r2SCAN meta-GGA run on Ag6MgY (C2/m) finished: ε2^inter(0.5 eV) = 72, ε2^inter(0.75 eV) = 41, ε2^inter(1 eV) = 42, ε2^inter(1.25 eV) = 37, ε2^inter(1.5 eV) = 21, ε2^inter(2 eV) = 14
r2SCAN+U run on Rh4Cu3BaO12 (Im-3) finished: ε2^inter(3 eV) = 8.4, ε2^inter(5 eV) = 5.3
r2SCAN meta-GGA run on Zn3Y2Ge (Pmm2) finished: ε2^inter(0.5 eV) = 61, ε2^inter(0.75 eV) = 37, ε2^inter(1 eV) = 21, ε2^inter(1.25 eV) = 20, ε2^inter(1.5 eV) = 17, ε2^inter(2 eV) = 11
r2SCAN meta-GGA run on Au3Zr5B (P63/mcm) finished: ε2^inter(0.5 eV) = 70, ε2^inter(0.75 eV) = 41, ε2^inter(1 eV) = 32, ε2^inter(1.25 eV) = 29, ε2^inter(1.5 eV) = 32, ε2^inter(2 eV) = 25
r2SCAN meta-GGA run on Cu4TiZr (P4/mmm) finished: ε2^inter(0.5 eV) = 48, ε2^inter(0.75 eV) = 44, ε2^inter(1 eV) = 32, ε2^inter(1.25 eV) = 28, ε2^inter(1.5 eV) = 31, ε2^inter(2 eV) = 22
r2SCAN meta-GGA run on Hf3NiIr2Zn2Al (Amm2) finished: ε2^inter(0.5 eV) = 103, ε2^inter(0.75 eV) = 63, ε2^inter(1 eV) = 30, ε2^inter(1.25 eV) = 20, ε2^inter(1.5 eV) = 23, ε2^inter(2 eV) = 18
r2SCAN meta-GGA run on Pd8Ca (I4/mmm) finished: ε2^inter(3 eV) = 9.3, ε2^inter(5 eV) = 5.9
r2SCAN meta-GGA run on PtPd4Ti (C2/m) finished: ε2^inter(3 eV) = 18, ε2^inter(5 eV) = 5.6
r2SCAN meta-GGA run on AuPd4B (C2/c) finished: ε2^inter(3 eV) = 10, ε2^inter(5 eV) = 5.8
r2SCAN meta-GGA run on Y3Ru2Ir (P4/mmm) finished: ε2^inter(3 eV) = 9.3, ε2^inter(5 eV) = 11
r2SCAN meta-GGA run on SrMg2PtIn (I4mm) finished: ε2^inter(3 eV) = 6.3, ε2^inter(5 eV) = 3.7
r2SCAN meta-GGA run on RhRu2Y5 (I4/mcm) finished: ε2^inter(3 eV) = 17, ε2^inter(5 eV) = 4.7
r2SCAN meta-GGA run on In3NiCa2 (Pmm2) finished: ε2^inter(3 eV) = 8.5, ε2^inter(5 eV) = 5.2
r2SCAN meta-GGA run on NiSmGe2 (Cmcm) finished: ε2^inter(3 eV) = 13, ε2^inter(5 eV) = 11
r2SCAN meta-GGA run on IrZr3Sc3Te2 (P-62m) finished: ε2^inter(3 eV) = 11, ε2^inter(5 eV) = 7.8
r2SCAN meta-GGA run on L12 Ru3Nb finished: ε2^inter(0.5 eV) = 115, ε2^inter(0.75 eV) = 54, ε2^inter(1 eV) = 54, ε2^inter(1.25 eV) = 35, ε2^inter(1.5 eV) = 27, ε2^inter(2 eV) = 26
r2SCAN meta-GGA run on Rh5Y4Sr (P4/mmm) finished: ε2^inter(0.5 eV) = 60, ε2^inter(0.75 eV) = 37, ε2^inter(1 eV) = 30, ε2^inter(1.25 eV) = 19, ε2^inter(1.5 eV) = 14, ε2^inter(2 eV) = 9.7
r2SCAN meta-GGA run on In2Ti4BN (P-3m1) finished: ε2^inter(3 eV) = 15, ε2^inter(5 eV) = 9.9
r2SCAN meta-GGA run on ZnCu3Sr3 (Cmcm) finished: ε2^inter(3 eV) = 4.6, ε2^inter(5 eV) = 2.9
r2SCAN meta-GGA run on Ag3Ca4Si (R-3m) finished: ε2^inter(0.5 eV) = 32, ε2^inter(0.75 eV) = 21, ε2^inter(1 eV) = 33, ε2^inter(1.25 eV) = 37, ε2^inter(1.5 eV) = 18, ε2^inter(2 eV) = 7.6
r2SCAN meta-GGA run on RhNi2Sc (P4/mmm) finished: ε2^inter(0.5 eV) = 22, ε2^inter(0.75 eV) = 34, ε2^inter(1 eV) = 42, ε2^inter(1.25 eV) = 33, ε2^inter(1.5 eV) = 22, ε2^inter(2 eV) = 25
r2SCAN meta-GGA run on LuRuGa2 (P21/m) finished: ε2^inter(0.5 eV) = 40, ε2^inter(0.75 eV) = 36, ε2^inter(1 eV) = 33, ε2^inter(1.25 eV) = 26, ε2^inter(1.5 eV) = 24, ε2^inter(2 eV) = 20
r2SCAN+rVV10 run on IrRhSr2Si2 (P-4m2) finished: ε2^inter(0.5 eV) = 11, ε2^inter(0.75 eV) = 18, ε2^inter(1 eV) = 24, ε2^inter(1.25 eV) = 15, ε2^inter(1.5 eV) = 15, ε2^inter(2 eV) = 9.9
r2SCAN meta-GGA run on Sn6Rh6Sr (Immm) finished: ε2^inter(3 eV) = 13, ε2^inter(5 eV) = 10